| Formula | Symmetry | System | Theory | Remark | Result |
|---|---|---|---|---|---|
| Ca6Rh2Sn | Immm | - | r2SCAN | - | resistivity times mean free path along worst axis 101 ×10⁻¹⁶ Ω m²; spin polarisation of current 15 % |
| Nd₃SbSe₃ | R3c | - | r2SCAN | - | density 6.96 g/cm³; energy above competing phases 45 meV/atom |
| TlSnPS₄ | Pna2₁ | - | r2SCAN+rVV10 | - | hole mass (along b) 1.3 m_e; hole mass (along a) 1.3 m_e; hole mass (along c) 2.1 m_e |
| Sn₃IrS₈ | R3̄m | - | r2SCAN+rVV10 | - | theoretical band gap 0.00 eV |
| Rh₂MnGa | Fm3̄m | (110)-oriented surface, top layer Rh₂MnGa, then Rh₂MnGa | r2SCAN | - | outer atoms move out from slab middle (Rh) -0.11 Å; outer atoms move out from slab middle (Ga) 0.02 Å; outer atoms move out from slab middle (Mn) 0.10 Å |
| V₃W₅Cu₂ | P4/nmm | - | r2SCAN | - | density 14.00 g/cm³; energy above competing phases 23 meV/atom; cohesive energy 6.22 eV/atom; states at Fermi level 0.44 per eV per atom |
| ordered In₁.₅Ga₄.₅Sn | Immm | Mössbauer hyperfine parameters of 119Sn | r2SCAN | - | isomer shift against CaSnO3 or SnO2 (Sn) 2.63 mm/s; quadrupole splitting (Sn) 0.37 mm/s; field gradient Vzz (Sn) -3.90 ×10²¹ V/m²; field gradient's asymmetry (Sn) 0.92 |
| MgVGe | P4/nmm | (100)-oriented surface, 3.8 Å thick film | r2SCAN | doubtful: it includes the strain energy of another functional's geometry | surface energy 1.57 J/m² |